DFT results

At the r²SCAN+rVV10 level, La8Ge3PTe4 in R-3m (remark: metallic, and in good metals electrons carry most of the heat) shows a K/G of 1.69, a speed of longitudinal sound waves of 4.23 km s⁻¹, a S-wave velocity VS of 2.43 km s⁻¹, a Debye sound velocity vD of 2.70 km s⁻¹, a characteristic Debye temperature Θ of 253 K and a κph,min of 0.50 W/m·K.
At the r²SCAN with HSE06 band edges level, a substitutional magnesium impurity at the antimony site in SbP₅O₁₄ in #62 (remark: further charges may be stable) shows a zero-phonon energy for electron capture at a centre of charge 0 of 4.56 eV, a lattice relaxation energy for electron capture by the 0 charge state of 1.62 eV, an average phonon energy for electron capture in charge state 0 of 86 meV, a classical barrier for nonradiative electron capture in the 0 charge state of 1.34 eV, an Eem (radiative e⁻ capture, initial charge 0) of 2.94 eV and an emission FWHM at room temperature for electron capture in charge state 0 of 0.91 eV.
At the HSE level, Cs₅AsP₄Se₁₂ in #84 shows a calculated Eg (direct) of 2.42 eV and a calculated band gap including spin-orbit coupling of 2.37 eV.
At the r²SCAN level, interstitial oxygen in amorphous Al₂HfO₅ (site-averaged, EF at the VBM, chemical potential referenced to molecular O₂) (remark: the same calculation in HSE06 failed its lab check; a learned potential made the glass) shows a defect formation enthalpy in charge state +1 of 0.65 eV, a defect formation enthalpy in charge state 0 of 0.88 eV, a defect formation enthalpy in charge state -1 of 1.95 eV and a defect formation enthalpy in charge state -2 of 2.78 eV.
At the r²SCAN level, intermetallic ScSn in #62 shows a CIELAB lightness of 73, a CIELAB a* of 2, a b* value of 1 and a colour coordinate C* (CIELAB) of 2.
At the r²SCAN level, YbAgGe in P-62m shows a plasma frequency of 2.82 eV, a √⟨v_F²⟩ of 1.74 ×10⁵ m/s, a bulk resistivity × electron mean free path of 17.8 ×10⁻¹⁶ Ω m², a lowest plasma frequency ωp of 2.46 eV, a maximum plasma frequency of 3.42 eV and a product of resistivity and electron mean free path along the most favourable axis of 12.5 ×10⁻¹⁶ Ω m².
At the r²SCAN+U level, Ni₃OF₅ in #31 shows a mean atomic volume of 11 Å3/atom.
According to r²SCAN, europium manganese arsenide (EuMn₂As₂) in #164 has a K0 of 57 GPa.
At the r²SCAN+rVV10 shifted to the HSE06 gap level, LiCa2PuTe4 in P2/m shows a n(589 nm) at 40° from the a axis of 2.74, a principal index of refraction at λ = 589 nm with vibration direction 21° from c of 2.87 and a refractive index at 589 nm for light polarized along b of 2.89.
At the r²SCAN level, scandium aluminum oxide (Sc₃AlO) in #65 shows a K0 of 101 GPa.
At the r²SCAN shifted to the HSE06 gap level, silver bismuth scandium selenide (Ag₂BiScSe₄) in #10 shows a calculated absorption edge offset above Eg of 0.89 eV, a threshold energy for direct absorption of 10 per micrometer of 2.13 eV, a 589 nm absorption coefficient due to k-conserving transitions of 8.4 per μm and an ideal solar cell efficiency for a 0.5 μm thick absorber with direct absorption only of 11.6 %.
At the r²SCAN level, lanthanum copper bromide (LaCuBr₄) in #15 shows a r2SCAN-calculated gap in the absence of spin-orbit effects of 2.42 eV.
According to HSE, F on O's site next to N on O's site in monoclinic ZrO2 in P21/c (remark: F_O–N_O(+6) may not be converged; shallow levels aren't counted) has a most positive stable net charge of 6 e.
At the r²SCAN+SOC level, Sr(H2PO2)2 in C2/c shows a valence-band spin splitting Δv of 0.00 meV, a valence-band spin-splitting strength αv of 0.00 eV Å, a conduction-band spin splitting Δc of 0.00 meV and a CB spin-splitting coefficient α of 0.00 eV Å.
According to DD-PBE0, gallium aluminum phosphide (GaAl₅P₆) in #25 (lattice parameters set to GaAl₅As₆ values) has a calculated minimum direct band gap of 2.355 eV.
According to r²SCAN, intermetallic V₂RhPt₈ in #12 has an EFG tensor eigenvalue Vzz for V of -1.37 ×10²¹ V/m², an absolute value of eQV_zz/h at the vanadium nucleus of 1.72 MHz, a highest pure quadrupole resonance frequency of vanadium of 0.364 MHz, an EFG tensor eigenvalue Vzz for Rh of 1.63 ×10²¹ V/m² and a quadrupole asymmetry parameter for rhodium of 1.
At the r²SCAN level, the (001) surface of WTiO4 in P21 (10.1 Å film) shows a surface formation energy of 1.6 J/m2.
According to r²SCAN+U, iron zirconium fluoride (FeZr₃F₁₅) in #167 (600 K) has a lattice thermal conductivity (κl) along [100] of 1.9 W/m·K, a lattice contribution to the b-axis thermal conductivity of 1.9 W/m·K and a lattice thermal conductivity along the c axis of 2.7 W/m·K.
According to MACE-MPA-0 (machine-learned potential), CaMg5As4 in P-3m1 (-1.5% biaxial strain in the (10-10) plane) has a ΔE vs. the undeformed cell of 2.632 meV per atom and a mean in-plane stress (negative in compression) of -1.282 GPa.
At the r²SCAN+rVV10 level, amorphous B80C20 at 1.972 g/cm³ (remark: a learned potential made the glass; this method failed its lab check; its conductivities tend to be low) shows an Allen–Feldman thermal conductivity κAF at T = 100 K of 0.410 W/m·K, an Allen–Feldman thermal conductivity κAF at T = 150 K of 0.712 W/m·K, an Allen–Feldman thermal conductivity κAF at T = 200 K of 0.978 W/m·K, an Allen–Feldman thermal conductivity κAF at T = 250 K of 1.19 W/m·K, an Allen–Feldman thermal conductivity κAF at T = 400 K of 1.58 W/m·K and an Allen–Feldman thermal conductivity κAF at T = 500 K of 1.71 W/m·K.
At the GGA-PBEsol level, tantalum zirconium tungsten carbide (TaZr₂W₃C₃) in #156 shows a lowest optical phonon frequency at Γ (imaginary shown as negative) of 38.90 cm-1, a phonon-limited basal-plane resistivity at room temperature of 30.59 micro-ohm cm, a ρph(300 K) along c of 49.88 micro-ohm cm, an electron-phonon coupling strength λ of 0.428 and an electron mean free path λ (300 K) of 5.868 nm.
At the r²SCAN level, PbB₅O₇F₃ in #36 shows a K0 of 38 GPa.
At the r²SCAN level, intermetallic NiAgAu₂ in #123 shows a 3d-projected local density of states at the Fermi level per eV per nickel atom of 0.65, a 4d-projected local density of states at the Fermi level per eV per silver atom of 0.021 and a 5d-projected local density of states at the Fermi level per eV per gold atom of 0.063.
At the r²SCAN+rVV10 shifted to the HSE06 gap level, Ra(OH)Br·2H₂O in #129 shows a n(0) of 1.69, a high-frequency relative permittivity of 2.87, a refractive index at 589 nm of 1.71, a long-wavelength birefringence of 0.028, a 589 nm birefringence of 0.031 and a V-number of 52.
According to HSE06+SOC, Cd₂Zn₂Te₃Se in #5 has a Seebeck coefficient along the maximum-conductivity direction at zero doping and T = 900 K of -515 μV/K, an intrinsic thermopower along the second most conductive direction at 900 K of -569 μV/K and a thermopower S at 900 K (undoped, direction of third-highest electrical conductivity) of -616 μV/K.
According to r²SCAN, Li2TiGeO5 in P4/nmm has an average Bader volume of Li of 3.2 Å³, an average Bader volume of Ti of 7.4 Å³, an average Bader volume of Ge of 7.6 Å³ and an average Bader volume of O of 15.1 Å³.
At the GGA-PBEsol level, cesium cobalt oxide (CsCo₃O₆) in #12 shows a density of states within about 0.4 eV of the Fermi energy of 0.685 states/eV per atom, a spin polarization P close to the Fermi level of -57.41 % and a maximum local spin moment of 0.524 μB.
At the r²SCAN level, Ni5Nb3O12 in R3 shows an enthalpy of formation of -2.0 eV atom⁻¹.
According to r²SCAN+rVV10, C₁₆H₁₂ClN₃S in #2 has an enthalpy of formation of 0.0 eV atom⁻¹.
At the r²SCAN level, Sr₂Gd₂Ge₂O in #139 shows an absolute value of eQV_zz/h at the gadolinium nucleus of 370 MHz, a highest pure quadrupole resonance frequency of gadolinium of 187 MHz, an EFG tensor eigenvalue Vzz for Ge of -2.32 ×10²¹ V/m², a quadrupole asymmetry parameter for germanium of 0.00, an absolute value of eQV_zz/h at the germanium nucleus of 11.0 MHz and a highest pure quadrupole resonance frequency of germanium of 1.83 MHz.
According to r²SCAN, Eu₇Cl₂F₁₂ in #174 (300 K) has a κL along a in a single 100 nm grain of 0.99 W/m·K, a κL ∥ b (within one 100 nm grain) of 0.99 W/m·K and an intragranular κ_lat along the c axis (grain size 100 nm) of 1.2 W/m·K.
At the r²SCAN+U level, KMo2(P2O7)2 in P-1 shows a distance to the convex hull of 0.0 meV per atom and a mass density of 3.39 g/cm³.